r2SCAN+SOC run on LaBiOSe2 (P4/nmm) finished: r2SCAN gap with the coupling = 0.34 eV